PET-OMat-S (machine-learned potential) gives AlAgLi2N2 [Pmn21] a volume of the unit cell of 128.5 Å³ and a number of atoms in the cell of 12.
r2SCAN gives MgCd2S2Te [Imm2] a cell volume V of 330.9 Å³ and a number of formula units Z of 2.
PBEsol+U gives HfTiZr2O8 [I-42m] a volume of the conventional unit cell of 261.9 Å³, a number of formula units Z of 2 and a volume per atom of 10.91 Å³.
PBE gives AgFe3B2 [P6422] a conventional cell volume of 190.3 Å³, a number of atoms in the cell of 18 and a volume per atom of 10.57 Å³.
r2SCAN gives Pt2Zr2Mg [P4/mbm] a unit cell volume of 194.2 Å³ and a number of formula units Z of 2.
HSE06 predicts that omega-iron has a cell volume V of 38.93 Å³ and a number of atoms in the cell of 3.
PBEsol gives CrB-type VB [Cmcm] a volume of the unit cell of 70.92 Å³ and a number of formula units Z of 4.
PBEsol gives WMo2Ge2 [P4/mbm] a unit cell volume (10 atoms) of 149.8 Å³.
r2SCAN gives Zr4ON3 [Pm-3m] a cell volume V of 96.24 Å³ and a number of formula units Z of 1.
r2SCAN predicts that NbTa3S6 [P6322] has a volume of the unit cell of 368.0 Å³ and a number of formula units Z of 2.
rVV10 predicts that potassium lead chloride (KPb2Cl5) [P21/c] has a unit cell volume of 883.8 Å³ and a number of formula units Z of 4.
r2SCAN+rVV10 gives Cs6Tl2YTe4F23 [P2/m] a unit cell volume of 802.8 Å³ and a number of atoms in the cell of 36.